Calculated properties

Task: estimate the r2SCAN+rVV10 result for triclinic PuTlSiS₄ (P-1, No. 2).
Answer: absolute difference between majority- and minority-spin VBM energies 1.05 eV and conduction band edge splitting ΔEc between spin channels 1.07 eV

Task: estimate the r2SCAN+U result for monoclinic Na₂CeVF₈ (sodium cerium vanadium fluoride) (P2/m, No. 10).
Answer: absolute difference between majority- and minority-spin VBM energies 3.84 eV and conduction band edge splitting ΔEc between spin channels 1.21 eV

Task: estimate the r2SCAN+rVV10 result for trigonal Cs₂AmBr₆ (cesium americium bromide) (P-3m1, No. 164).
Answer: absolute difference between majority- and minority-spin VBM energies 0.49 eV and conduction band edge splitting ΔEc between spin channels 2.54 eV

Q: What does r2SCAN+U give for CsKPuBr6 (Cc)?
A: The absolute difference between majority- and minority-spin VBM energies is 0.14 eV and the conduction band edge splitting ΔEc between spin channels is 1.19 eV.

Q: What does r2SCAN give for Li2LaGdF8 (I-4)?
A: The absolute difference between majority- and minority-spin VBM energies is 0.27 eV and the conduction band edge splitting ΔEc between spin channels is 0.83 eV.

Task: estimate the r2SCAN+rVV10 result for monoclinic Cs₂U₂PuTe₆ (cesium uranium plutonium telluride) (C2/m, No. 12).
Answer: absolute difference between majority- and minority-spin VBM energies 0.97 eV and conduction band edge splitting ΔEc between spin channels 1.22 eV

Task: estimate the r2SCAN+rVV10 result for triclinic C₁₁H₁₉Cl₂FeN₂PS (P-1, No. 2).
Answer: absolute difference between majority- and minority-spin VBM energies 1.42 eV and conduction band edge splitting ΔEc between spin channels 0.63 eV

Task: estimate the r2SCAN+U result for triclinic InPuSn₂Br₈ (indium plutonium tin bromide) (P-1, No. 2).
Answer: absolute difference between majority- and minority-spin VBM energies 0.09 eV and conduction band edge splitting ΔEc between spin channels 1.27 eV

Q: What does r2SCAN+U give for monoclinic Sr₂CrAmO₆ (strontium chromium americium oxide) (P2₁/c, No. 14)?
A: The absolute difference between majority- and minority-spin VBM energies is 1.31 eV and the conduction band edge splitting ΔEc between spin channels is 1.78 eV.

Task: estimate the r2SCAN+U result for orthorhombic SrCeScO₄ (strontium cerium scandium oxide) (Cmc2₁, No. 36).
Answer: absolute difference between majority- and minority-spin VBM energies 2.07 eV and conduction band edge splitting ΔEc between spin channels 0.46 eV

Q: What does r2SCAN give for orthorhombic GdY₇O₁₂ (gadolinium yttrium oxide) (I2₁2₁2₁, No. 24)?
A: The absolute difference between majority- and minority-spin VBM energies is 0.16 eV and the conduction band edge splitting ΔEc between spin channels is 0.05 eV.

Task: estimate the r2SCAN+rVV10 result for monoclinic VSBr (P2₁/m, No. 11).
Answer: absolute difference between majority- and minority-spin VBM energies 1.46 eV and conduction band edge splitting ΔEc between spin channels 0.30 eV

Task: estimate the r2SCAN+U result for monoclinic Cs₂NaTiF₆ (cesium sodium titanium fluoride) (C2/m, No. 12).
Answer: absolute difference between majority- and minority-spin VBM energies 4.59 eV and conduction band edge splitting ΔEc between spin channels 0.65 eV